Calculated properties

1. glassy Hf0.61Ta0.17Zr0.17Pb0.05O2.035: r²SCAN+rVV10 (remark: a learned potential made the glass) average Hf Born effective charge Z* 5.04 e, average O Born effective charge Z* -2.52 e, average Pb Born effective charge Z* 3.17 e, average Ta Born effective charge Z* 5.95 e, average Zr Born effective charge Z* 5.19 e